Computed values

orthorhombic La3Ir2Pt2Ge4 [Immm]
functional: r2SCAN
shear modulus: 50.9 GPa
Young's modulus: 135 GPa
Poisson ratio: 0.32
density: 10.7 g/cm³
hydrostatic bulk modulus: 126 GPa
universal anisotropy index: 0.12

NaF(100)/AlInP2(112) [zincblende (110)] heterostructure
functional: r2SCAN+rVV10 with HSE06 band edges
valence offset (film less substrate): -4.56 eV
conduction offset (film less substrate): 2.09 eV

monoclinic C8H8N2Br2 [C2/m]
functional: r2SCAN+rVV10
shear modulus: 6.4 GPa
Young's modulus: 16.2 GPa
Poisson ratio: 0.28
density: 2.08 g/cm³
hydrostatic bulk modulus: 11.2 GPa
universal anisotropy index: 2.3

hexagonal Y6AlBi2 [P-62m]
functional: r2SCAN+rVV10
electrons per atom (filled shells, Y 4d): 2.1
band centre from the Fermi level (filled shells, Y 4d): -1.82 eV
electrons per atom (filled shells, Al 3p): 2.6
band centre from the Fermi level (filled shells, Al 3p): -1.69 eV
electrons per atom (filled shells, Bi 6s): 1.6
band centre from the Fermi level (filled shells, Bi 6s): -11.63 eV

monoclinic Ba6BiSb2As [P21/c]
functional: r2SCAN+rVV10 shifted to the HSE06 gap
refractive index at 589 nm (at 61° from c): 3.77
refractive index at 589 nm (at 25° from a): 3.76
refractive index at 589 nm (along b): 3.88

AgCN4H4 [P-1]
functional: r2SCAN+rVV10
mean Bader basin volume (Ag): 19.5 Å³
mean Bader basin volume (C): 7.3 Å³
mean Bader basin volume (N): 12.5 Å³
mean Bader basin volume (H): 4.1 Å³

tetragonal YbRuRhGe2 [I-4m2]
functional: r2SCAN
magnetic moment: 0.04 μB per atom

tetragonal Ga2TeSe2 [I41md], Pr_Ga defect, in the growth regime where the defect forms most readily
functional: r2SCAN+rVV10 with HSE06 band edges
formation energy with Fermi level at valence band top (charge +1): 1.50 eV
formation energy with Fermi level at valence band top (charge 0): 1.83 eV
formation energy with Fermi level at valence band top (charge -1): 4.08 eV
formation energy with Fermi level at valence band top (charge -2): 6.04 eV

tetragonal HfTaMn [I4mm]
functional: r2SCAN
colour CIELAB (L*): 78
colour CIELAB (a*): 4
colour CIELAB (b*): -5
colour CIELAB (C*): 7

orthorhombic Zr2RuSi2 [Immm], uniaxial strain ε = -1% along [001]
functional: HSE06
calculated band gap: 0.00 eV

trigonal HfCu2P2 [P-3m1]
functional: r2SCAN
remark: metallic, and in good metals electrons carry most of the heat
electronic thermal conductivity by Wiedemann Franz at 300 K: 30 W/(m K)
bulk over shear modulus: 1.99
longitudinal sound speed: 5.40 km/s
transverse sound speed: 2.96 km/s
mean sound speed: 3.30 km/s
Debye temperature: 397 K
minimum lattice thermal conductivity: 1.0 W/(m K)

RhSi on In2AsP(001)
functional: r2SCAN with HSE06 band edges
remark: this method failed a lab check: a barrier's change between two contacts on one III–V crystal; this method failed a lab check: a barrier's change between two nitrides or other such compounds on Si or Ge
electron barrier: -0.01 eV
hole barrier: 0.76 eV